Mo2NiGa (space group F-43m) by PBEsol+SOC -> mean density of states in a window of roughly ±0.2 eV centred on E_F 0.976 states/eV per atom